{"formula": "cubic TcO3 (technetium(VI) oxide)", "sg": "Pm-3m, #221", "xc": "PET-MAD-S 1.6 (machine-learned potential)", "volume of the conventional unit cell (4 atoms) [Å³]": 52.00}
{"formula": "tetragonal CrOF", "sg": "I41md, #109", "xc": "r2SCAN+rVV10", "unit cell volume (Z = 8) [Å³]": 292.1}
{"formula": "rhombohedral ordered Ge0.75Sn0.25S0.75Se0.25", "sg": "R3m, #160", "xc": "PBEsol", "unit cell volume (hexagonal axes) [Å³]": 504.2, "number of atoms in the cell": 24, "volume per atom [Å³]": 21.01}
{"formula": "cubic Cs2KCoH6", "sg": "Fm-3m, #225", "xc": "r2SCAN+rVV10", "unit cell volume (Z = 4) [Å³]": 630.8}
{"formula": "tetragonal La5ZnSe4", "sg": "I4/m, #87", "xc": "r2SCAN+rVV10", "unit-cell volume (20 atoms) [Å³]": 570.6}
{"formula": "tetragonal SrMgAgSn2", "sg": "I-4m2, #119", "xc": "PBEsol+D3(BJ)", "unit cell volume [Å³]": 244.9, "number of formula units Z": 2}
{"formula": "monoclinic TiPS3", "sg": "C2/m, #12", "xc": "rev-vdW-DF2", "unit cell volume (20 atoms) [Å³]": 379.1}
{"formula": "cubic SrCa3Pt", "sg": "Pm-3m, #221", "xc": "LDA", "unit cell volume [Å³]": 172.6, "number of atoms in the cell": 5, "volume per atom [Å³]": 34.52}
{"formula": "L21 MnRu2Ga", "xc": "PET-OMat-S (machine-learned potential)", "remark": "not the ground state", "cell volume V [Å³]": 215.0, "number of atoms in the cell": 16}
{"formula": "orthorhombic CoGaSb2", "sg": "Cmcm, #63", "xc": "r2SCAN+rVV10", "volume of the conventional unit cell [Å³]": 335.7, "number of formula units Z": 4, "volume per atom [Å³]": 20.98}
{"formula": "orthorhombic Na2ZnSn2S6", "sg": "Fdd2, #43", "xc": "revPBE+D3", "cell volume [Å³]": 2140, "number of formula units Z": 8, "volume per atom [Å³]": 24.32}
{"formula": "CaNiSn3", "sg": "I4mm", "xc": "r2SCAN", "volume of the conventional unit cell (10 atoms) [Å³]": 237.3}
{"formula": "trigonal Li2SnF6 (lithium hexafluorostannate)", "sg": "P-31m, #162", "xc": "r2SCAN", "unit-cell volume (9 atoms) [Å³]": 94.99}
{"formula": "Au2Cu2SnSb", "sg": "R3m", "xc": "SG4", "conventional cell volume (hexagonal axes, Z = 3) [Å³]": 351.2, "volume per atom [Å³]": 19.51}
{"formula": "orthorhombic YLu3Ag2O4", "sg": "Amm2, #38", "xc": "MACE-MPA-0 (machine-learned potential)", "unit cell volume (Z = 2) [Å³]": 356.2}
{"formula": "orthorhombic VMoNi14", "sg": "Imm2, #44", "xc": "HSE03", "unit cell volume [Å³]": 346.0, "number of atoms in the cell": 32}